mBEEF gives Cd2ZnSe3 (space group Imm2, #44) a cell volume V of 325.2 Å³ and a number of formula units Z of 2. MACE-MPA-0 (machine-learned potential) predicts that PtGe3Se2Te2 (space group C2/m, #12) has a conventional cell volume (Z = 2) of 374.5 Å³ and a volume per atom of 23.41 Å³. PET-MAD-S 1.6 (machine-learned potential) predicts that NaGeF2Br (space group P21/m, #11) has a unit cell volume (10 atoms) of 193.3 Å³ and a volume per atom of 19.33 Å³. DFT-PBEsol gives Nb2NiPt3 (space group C2, #5) a volume of the unit cell of 178.9 Å³ and a number of atoms in the cell of 12. DFT-PBE predicts that ScCuTe2 (space group P3m1, #156) has a volume of the unit cell (4 atoms) of 105.5 Å³. DFT-r2SCAN gives Cd2Zn5S4Se3 (space group R3m, #160) a unit cell volume (hexagonal axes) of 944.1 Å³ and a number of atoms in the cell of 42. SevenNet-l3i5 (machine-learned potential) gives Hg4Te3Se (space group P-43m, #215) a unit cell volume of 283.9 Å³, a number of formula units Z of 1 and a volume per atom of 35.49 Å³. DFT-r2SCAN predicts that CsRbK2Pt2Te4 (space group C2, #5) has a cell volume of 703.3 Å³ and a number of formula units Z of 2. DFT-PBEsol gives Tl2TeI6 (space group P21/c, #14) a conventional cell volume (Z = 2) of 701.6 Å³ and a volume per atom of 38.98 Å³. DFT-PBE predicts that RuPdGe2 (space group P21, #4) has a cell volume (8 atoms) of 120.8 Å³. DFT-r2SCAN gives CaMgFeTe3 (space group Pm) a unit cell volume of 348.2 Å³ and a number of atoms in the cell of 12. DFT-PBE gives Hf2V3Ge (space group P63/mmc) a unit cell volume (Z = 2) of 198.2 Å³. DFT-r2SCAN gives Γ phase (Fe4Zn9) a unit cell volume of 700.4 Å³ and a number of formula units Z of 4. DFT-r2SCAN predicts that Li4InSbO6 (space group C2, #5) has a unit cell volume (Z = 2) of 240.5 Å³. WC predicts that CuCdZn4O6 (space group R3) has a conventional cell volume (hexagonal axes, Z = 3) of 440.3 Å³. DFT (LDA) gives InGa2SbAs2 (space group Cm, #8) a volume of the conventional unit cell (Z = 2) of 306.2 Å³. DFT-PBEsol predicts that HgBa2Ca2Pd3O8 (space group P4/mmm, #123) has a volume of the unit cell (Z = 1) of 251.6 Å³. DFT-r2SCAN gives Y3RhIn3Ge2 (space group P-62m, #189) a cell volume V of 197.1 Å³, a number of formula units Z of 1 and a volume per atom of 21.90 Å³. rVV10 gives TlIn3H4Te4 (space group P1) a cell volume V of 349.5 Å³ and a number of atoms in the cell of 12. DFT-r2SCAN gives PuGa6 (space group P4/nbm, #125) a volume of the unit cell (Z = 2) of 270.6 Å³ and a volume per atom of 19.33 Å³. PET-OMat-S (machine-learned potential) gives W2TeO9 (space group Cmmm, #65) a cell volume of 340.1 Å³, a number of formula units Z of 2 and a volume per atom of 14.17 Å³. BLYP gives Zr2GeSiS2 (space group P-4m2, #115) a conventional cell volume of 111.3 Å³ and a number of formula units Z of 1. DFT-r2SCAN gives BaSrZr2O6 (space group Fm-3m, #225) a volume of the unit cell (40 atoms) of 583.2 Å³ and a volume per atom of 14.58 Å³. DFT-PBEsol gives Y3InN4 (space group I4/mmm, #139) a volume of the unit cell (16 atoms) of 223.2 Å³ and a volume per atom of 13.95 Å³. TM gives VB3 (space group R-3m, #166) a cell volume (hexagonal axes, Z = 6) of 184.7 Å³. rev-vdW-DF2 predicts that Sn2TiSe5Te (space group P3m1, #156) has a cell volume V (Z = 1) of 231.4 Å³ and a volume per atom of 25.72 Å³. DFT-PBEsol gives HfZrMo2C4 (space group C2/m, #12) a cell volume of 178.2 Å³ and a number of formula units Z of 2. DFT-r2SCAN predicts that PbGe2Si5 (space group Fmm2, #42) has a unit cell volume of 726.9 Å³ and a number of formula units Z of 4. DFT-r2SCAN predicts that La15In4Ga (space group P4/mmm) has a volume of the conventional unit cell (20 atoms) of 643.6 Å³. DFT-PBE predicts that C15 YAl2 has a volume of the conventional unit cell of 488.9 Å³ and a number of formula units Z of 8. HISS predicts that ReMoPSb3 (space group Cm, #8) has a unit cell volume (12 atoms) of 224.3 Å³. DFT-PBEsol predicts that ZnHg3S4 (space group P-43m, #215) has a unit-cell volume of 190.2 Å³, a number of atoms in the cell of 8 and a volume per atom of 23.78 Å³.